Computed values

MoFeP (Pnma); DFT-r2SCAN; average spin moment ms per Mo site including the moments it induces: 0.80 Bohr magnetons
Ba4 Cu1 O12 W2 Y1 (P4/mmm); DFT-r2SCAN; W 5d PDOS per atom integrated over occupied states: 3.0; occupied W 5d band center relative to the valence band maximum: -6.66 eV; O 2p PDOS per atom integrated over occupied states: 5.0; occupied O 2p band center relative to the valence band maximum: -4.71 eV
As1 Cd1 P1 Pb1 (P-4), (2+2) SL; DFT-r2SCAN; enthalpy of formation: -0.02 eV per atom
C5H6MnN2O6 (P21/c); DFT-HSE06; largest magnitude of the magnetisation integrated over one Mn-centred atomic sphere: 4.25 Bohr magnetons
tetragonal ZnP2, (0 0 1) slab, outermost layer Zn, subsurface P; DFT-r2SCAN; mean of the two principal surface stresses (tension positive): -0.2 N/m
Ir1 O4 Pd1 (Cmmm), +2.25% isotropic strain within the (001) plane; DFT-HSE06; lowest zone-center optical phonon frequency (negative if imaginary): 56.94 cm⁻¹
Ba1 O12 Sc2 Se4 (P-1), hole transport; r²SCAN with spin–orbit coupling; Seebeck coefficient (1e+18 cm⁻³ doping, 300 K): 617 μV K⁻¹; Seebeck coefficient (1e+19 cm⁻³ doping, 300 K): 420 μV K⁻¹; Seebeck coefficient (1e+20 cm⁻³ doping, 300 K): 234 μV K⁻¹; Seebeck coefficient (1e+21 cm⁻³ doping, 300 K): 95 μV K⁻¹
C5H4CdN10 (P-1); r²SCAN+rVV10 shifted to the HSE06 gap; refractive index nearly perpendicular to (100) at a wavelength of 589 nm: 1.62; refractive index (589 nm, 19° from c): 1.80; index of refraction at 34° to the b-axis for a wavelength of 589 nm: 2.34
Ag2CdSiSe2S2 (C2); DFT-r2SCAN (remark: signs depend on the cell's orientation); r61: -1.21 pm/V; r22: 0.57 pm/V
P6422 TaSi2(10-10) on Pm-3m HoTl(110); r²SCAN+rVV10; W_sep: 2.81 J m-2; shortest interfacial contact distance: 2.75 Å; work function difference (TaSi2 minus HoTl): 0.76 eV
Be1 Ni2 Zn1 (P4/mmm), partner: GaN(10-10), face: (0 0 1); DFT-r2SCAN; r2SCAN-calculated adhesion work W_adh at the interface with GaN(10−10): 2.44 J m-2; wetting ratio on GaN(10−10) (r2SCAN): 0.56
Co3 Ni4 Pt2 (C2/m); DFT-r2SCAN; NN Co–Co separation: 2.45 Å; NN Ni–Ni separation: 2.49 Å; dNN(Co–Ni): 2.51 Å; dNN(Co–Pt): 2.53 Å
Ni7 Sc6 Zn16 (Fm-3m); DFT-r2SCAN; optical absorption per unit volume of a small spherical particle in water between 400 and 700 nm: 21 μm²/μm³; optical absorption per unit volume of a small spherical particle in water between 700 and 1350 nm: 5.3 μm²/μm³
As1 C3 V4 (P63/mmc); DFT-r2SCAN; interband ε2 at 3 eV: 13; interband ε2 at 5 eV: 13
Al1 As1 Se1 Si1 (P3m1), temperature: 300 K; r²SCAN+rVV10; κL along a: 43 W/(m K); lattice thermal conductivity κl in the b direction: 43 W/(m K); c-axis lattice thermal conductivity: 2.4 W/(m K)
Sr4CaYCu4Co2O14 (C2/m); DFT-HSE06; calculated single-spin-channel band gap: 1.22 eV
Ti3Rh5/GaN(000-1) metal-semiconductor junction; DFT-r2SCAN; interface energy E_int: 1.66 J m-2
C6H9NO3 (Pca21); r²SCAN+rVV10; C 2p PDOS per atom integrated over occupied states: 2.6; occupied C 2p band center relative to the valence band maximum: -4.09 eV; H 1s PDOS per atom integrated over occupied states: 0.7; occupied H 1s band center relative to the valence band maximum: -4.35 eV; O 2p PDOS per atom integrated over occupied states: 4.5; occupied O 2p band center relative to the valence band maximum: -3.43 eV
Al1 Ga1 Th1 (P-6m2); DFT-r2SCAN; cell volume per atom: 22.7 Å^3/atom
Dy1 K1 S2 (R-3m), zirconium-for-dysprosium substitution (Zr_{Dy}), growth conditions giving the lowest defect formation energy; r²SCAN+rVV10 with HSE06 band edges (remark: further charges may be stable); formation energy in the +1 charge state with the Fermi level at the valence band maximum: -2.22 eV; formation energy in the 0 charge state with the Fermi level at the valence band maximum: 0.21 eV; formation energy in the -1 charge state with the Fermi level at the valence band maximum: 3.56 eV
La1 Sn7 Y2 (Cmmm), Mössbauer signal from 119Sn nuclei; DFT-r2SCAN; average Mössbauer isomer shift (IS) referenced to CaSnO3 or SnO2: 2.29 mm/s
hexagonal antiperovskite Ba3SbN, nitrogen monovacancy (V_{N}); r²SCAN+rVV10 with HSE06 band edges (remark: further charges may be stable); number of unpaired electrons per defect of charge +3: 0.00; number of unpaired electrons per defect of charge +2: 1; number of unpaired electrons per defect of charge +1: 0.00
P1 Si3 Te3 Y8 (R-3m); r²SCAN+rVV10; average Bader charge of Y: 1.62 e; average Bader charge of Si: -2.21 e; average Bader charge of P: -1.95 e; average Bader charge of Te: -1.47 e
Ge1 In2 Li2 Se6 (Cc); r²SCAN+rVV10; conduction-band density-of-states effective mass: 0.34 m_0; electron effective density of states (Nc) at 300 K: 5e+18 per cm³; ΔE to next CB: 0.49 eV; effective hole mass: 1.3 m_0; hole density-of-states effective mass: 1.7 m_0; Nv at 300 K: 5.5e+19 per cm³